DFT results

Task: estimate the SevenNet-0 (machine-learned potential) result for LaTiNO2 (space group Pmma, no. 51).
Answer: unit cell volume 125.1 Å³ and number of formula units Z 2

Task: estimate the r2SCAN result for Sc2NS (space group R-3m, no. 166).
Answer: cell volume V (hexagonal axes) 171.7 Å³ and number of atoms in the cell 12

Task: estimate the r2SCAN result for Pt2CuZn (space group P4/mmm, no. 123).
Answer: volume of the unit cell (4 atoms) 55.24 Å³

Task: estimate the r2SCAN result for Cs3KNa2P3H3 (space group R3, no. 146).
Answer: cell volume (hexagonal axes) 1044 Å³ and number of formula units Z 3

Task: estimate the r²SCAN+U result for MnGeO2(BO3) (space group P21/c, no. 14).
Answer: unit-cell volume (32 atoms) 363.8 Å³ and volume per atom 11.37 Å³

Q: What does r²SCAN+rVV10 give for Na2HgSe2 (space group C2/m, no. 12)?
A: The unit cell volume is 262.9 Å³ and the number of atoms in the cell is 10.

Q: What does PBE give for LaMn9P4 (space group I4/mcm, no. 140)?
A: The unit cell volume (Z = 4) is 686.6 Å³ and the volume per atom is 12.26 Å³.

Task: estimate the PBEsol result for W3VC4 (space group Amm2, no. 38).
Answer: unit cell volume (16 atoms) 159.9 Å³

Q: What does r²SCAN+rVV10 give for KCaNpBr6 (space group P-31c, no. 163)?
A: The unit cell volume is 656.1 Å³, the number of formula units Z is 2 and the volume per atom is 36.45 Å³.

Q: What does r²SCAN+rVV10 give for Sc2Ta2W3Re2 (space group P-3m1, no. 164)?
A: The conventional cell volume is 151.4 Å³ and the number of formula units Z is 1.

Q: What does r2SCAN give for brannerite-type cadmium metavanadate?
A: The volume of the unit cell is 214.4 Å³ and the number of atoms in the cell is 18.

Task: estimate the r2SCAN result for Sc5Co2AgIn2 (space group P4/mbm, no. 127).
Answer: conventional cell volume 391.4 Å³ and number of formula units Z 2